First-principles data

Crystal	Symmetry	Theory	Magnetization M [μB/atom]
MnPdIrO6	P-31c	r2SCAN+U	0.22
CuNbSe2	Pnnm, #58	r2SCAN+rVV10	0.00
Rh2FeSi	Cmcm, #63	DFT-r2SCAN	1.01
MnCo5	Cmmm, #65	DFT-r2SCAN	2.08